compound & symmetry & theory & density of states within about 0.4 eV of the Fermi level [states/eV per atom] \\
\hline
Ca$_5$Ba$_4$ & I4/mmm & DFT-LDA & 1.472 \\